Simulation summary

Crystal; Symmetry; Case; Functional; Result
Zn2MnPN4; #121; -; r2SCAN; "in-plane electron effective mass m*ab 0.33 m₀; electron effective mass along c 1.8 m₀"
Fe7Co; R-3m; -; EAM (force field); cell volume per atom 12 Å³ per atom
PdPtSi2; Pmc21; (110) surface; RPA, on RPBE's structures; "RPA adsorption energy of H -0.67 eV; RPA adsorption energy of CO -0.15 eV; adsorption energy difference (H minus CO) in the random phase approximation -0.51 eV"
Fm-3m PtIn2(111) on P63/mmc GaSe(0001); -; -; r²SCAN+rVV10; "minimum atom–atom distance between film and substrate 3.12 Å; interface dipole 0.06 eV"
La6TiGe2S14; #143; -; r2SCAN; "in-plane electron effective mass m*ab 1.8 m₀; electron effective mass along c 0.74 m₀"
Zr2BS; #194; -; r2SCAN; calculated electronic band gap 0.0 eV
Sc2Rh3In; #164; -; r2SCAN; "unscreened Drude plasma energy 2.21 eV; lowest principal unscreened plasma frequency 2.15 eV; lowest plasmon energy 12.60 eV; −ε′/ε″ (633 nm) 0.23; total solar absorptance of an opaque surface 44 %; luminous transmittance of a 10 nm thick film 37 %"
Ba4AgAuO6; #63; antisite barium on the silver sublattice (BaAg); HSE06; "E(-/+) - E_VBM 2.09 eV; E_CBM - E(-/+) 0.97 eV"
LiAgAl2Se4; #82; -; r2SCAN; cell volume per atom 24 Å³ per atom
IFCl2; P-1; -; rVV10; B0 14 GPa
Pd2GaS3; Cm; -; PBEsol+DMFT; "largest lasting magnetic moment of any d shell in the paramagnetic regime 0.080 Bohr magnetons; highest instantaneous on-site magnetic moment of the d electrons 0.867 Bohr magnetons; m*/m_band 1.096"
CuZr2S4; Fd-3m; -; r2SCAN; "elastic shear modulus 34 GPa; elastic modulus (E) 91 GPa"